Simulation summary

Calculations on K3Ce2ScS6 [C2/m] with r²SCAN+rVV10 yield a formation energy relative to the convex hull of 23 meV per atom, an atomisation energy per atom of 4.94 eV/atom and a mass per unit volume of 3.35 g/cc.
Calculations on Na3Np2MoN6 [C2/m] with r2SCAN yield a formation energy relative to the convex hull of 50 meV per atom, an atomisation energy per atom of 4.77 eV/atom, a mass per unit volume of 7.47 g/cc and a ΔEf with SOC of -0.944 eV/atom.
Calculations on Cs2Gd7SiCl18 [R-3] with r²SCAN+rVV10 yield a formation energy relative to the convex hull of 12 meV per atom, an atomisation energy per atom of 4.62 eV/atom and a mass per unit volume of 4.16 g/cc.
Calculations on RbMnSn2Cl8 [P-1] with r²SCAN+U+rVV10 yield a formation energy relative to the convex hull of 122 meV per atom, a mass per unit volume of 3.38 g/cc and a ΔEf with SOC of -1.370 eV/atom.
With r²SCAN+rVV10, we obtain for CsAgHgCl4 [P21/m] a formation energy relative to the convex hull of 51 meV per atom, an atomisation energy per atom of 2.63 eV/atom, a mass per unit volume of 4.74 g/cc and a ΔEf with SOC of -1.212 eV/atom.
Calculations on GdTa3O9 [Pnma] with r2SCAN yield a formation energy relative to the convex hull of 10 meV per atom, an atomisation energy per atom of 7.40 eV/atom, a mass per unit volume of 9.14 g/cc and a ΔEf with SOC of -3.280 eV/atom.
With r²SCAN+rVV10, we obtain for (NH4)4(CO3)(HCO3)2·H2O [Fmm2] a formation energy relative to the convex hull of 0.0 meV per atom, an atomisation energy per atom of 4.09 eV/atom and a mass per unit volume of 1.58 g/cc.
With r2SCAN, we obtain for K7SrLu2B15O30 [R32] a formation energy relative to the convex hull of 0.0 meV per atom, an atomisation energy per atom of 6.27 eV/atom and a mass per unit volume of 2.99 g/cc.